Simulation summary

Q: What does r2SCAN+U+rVV10 give for Na2HgMnBr6 [R3]?
A: The avg. Bader charge (Na) is 0.87 e, the avg. Bader charge (Hg) is 0.79 e, the avg. Bader charge (Mn) is 1.36 e and the avg. Bader charge (Br) is -0.65 e.

Q: What does r2SCAN+D3(BJ) give for monoclinic S3Zr [P21/m] (uniaxially strained by -1.5% along [010])?
A: The lowest optical phonon frequency at Γ (imaginary shown as negative) is 83.64 cm^-1.

Q: What does HSE give for trigonal Ge6N4O9Sr3 [P3]?
A: The theoretical minimum direct band gap is 4.80 eV and the theoretical SOC-corrected band gap is 4.59 eV.

Task: estimate the r²SCAN result for rhombohedral AgAl2Ca [R-3m].
Answer: unscreened plasma frequency 4.36 eV, RMS Fermi velocity 6.33 ×10⁵ m/s, ρ0λ product 17.9 ×10⁻¹⁶ Ω m², smallest principal plasma frequency 3.72 eV, largest principal value of ωp 4.65 eV and ρλ product along the best axis 16.4 ×10⁻¹⁶ Ω m²

Q: What does r2SCAN shifted to the HSE06 gap give for rhombohedral B6ClK3O10 [R3m]?
A: The long-wavelength limit of the optical refractive index n∞ is 1.56, the electronic contribution to the dielectric constant is 2.44, the index of refraction at 589 nm is 1.57, the optical anisotropy Δn in the long-wavelength limit is 0.039, the birefringence value (Δn) at λ = 589 nm is 0.041 and the Abbe number is 72.
Experimentally, it has a size of the birefringence of 0.0464 (single crystal, at 1064 nm, minimum deviation).

Q: What does r2SCAN+rVV10 give for rhombohedral Ag3Cd3Ga11Te20 [R3] (temperature: 300)?
A: The κL along the highest-κ direction at 300 K (r2SCAN, BTE) is 0.42 W/mK, the average lattice thermal conductivity κL at 300 K without isotope scattering (Boltzmann transport equation, r2SCAN) is 0.39 W/mK, the 4-phonon to total scattering rate ratio for heat-carrying modes (phonon BTE, r2SCAN, 300 K) is 18.9 %, the r2SCAN BTE mean free path Λ50 at 50% thermal conductivity accumulation at 300 K is 56.6 nm, the aa component of the lattice thermal conductivity tensor at 300 K (BTE with r2SCAN force constants) is 0.38 W/mK and the κL along b at 300 K (r2SCAN, phonon BTE) is 0.38 W/mK.

Q: What does r²SCAN give for rhombohedral NTi2Zn [R-3m]?
A: The imaginary dielectric function ε2 (interband only) at 0.5 eV is 12, the imaginary dielectric function ε2 (interband only) at 0.75 eV is 27, the imaginary dielectric function ε2 (interband only) at 1 eV is 31, the imaginary dielectric function ε2 (interband only) at 1.25 eV is 32, the imaginary dielectric function ε2 (interband only) at 1.5 eV is 27 and the imaginary dielectric function ε2 (interband only) at 2 eV is 22.

Q: What does r²SCAN give for tetragonal CoFeGdSi2 [I-4m2]?
A: The unscreened plasma frequency is 3.87 eV, the RMS Fermi velocity is 4.38 ×10⁵ m/s, the ρ0λ product is 15.2 ×10⁻¹⁶ Ω m², the smallest principal plasma frequency is 3.58 eV, the largest principal value of ωp is 4.40 eV and the ρλ product along the best axis is 12.0 ×10⁻¹⁶ Ω m².

Q: What does r²SCAN give for orthorhombic CCo2LaSi [Cmcm]?
A: The C11 is 255 GPa, the C12 is 67.5 GPa, the C13 is 109 GPa, the C22 is 284 GPa, the C23 is 50.6 GPa and the C33 is 254 GPa.

Task: estimate the r²SCAN result for tetragonal MnNi12Sb3 [P4/mmm].
Answer: heat of formation -0.12 eV atom⁻¹

Q: What does r2SCAN+rVV10 give for Fm-3m ZrO2(111) deposited on R-3m GaGeTe(0001)?
A: The interface separation energy is 0.27 J/m^2, the shortest nearest-neighbor distance across the interface is 3.33 angstrom and the interface dipole potential step ΔV is 0.06 eV.

Task: estimate the r²SCAN result for orthorhombic CuS2Tm [Pnma] (remark: 4f levels left out).
Answer: dE_g/dP -18.2 meV/GPa, theoretical band-gap deformation potential dE_g/d ln V 1.47 eV, theoretical dE_g^dir/d ln V 0.71 eV and bulk modulus of elasticity 81.1 GPa

Q: What does r2SCAN+rVV10 give for Bi-2201 (Bi2CuO6Sr2) [Cccm]?
A: The magnitude of the spin contribution to the copper magnetic moment in the presence of SOC is 0.28 μ_B.

Task: estimate the r²SCAN result for hexagonal Cr2H24I3N9 [P63/mmc].
Answer: average on-site plus induced spin moment μs per Cr 2.9 μ_B

Task: estimate the r²SCAN result for tetragonal Mn2TiV [P4/mmm].
Answer: worst-axis resistivity scaling figure of merit ρ0 × λ 10.1 ×10⁻¹⁶ Ω m² and spin polarisation of the current -27 %

Q: What does r²SCAN give for monoclinic Cu2(CH4N2S)(CN)2 [P21]?
A: The phonon free energy at 50 K is 158 meV/atom, the phonon free energy at 100 K is 156 meV/atom, the phonon free energy at 200 K is 146 meV/atom, the phonon free energy at 298 K is 130 meV/atom, the phonon free energy at 600 K is 53 meV/atom and the phonon free energy at 1000 K is -94 meV/atom.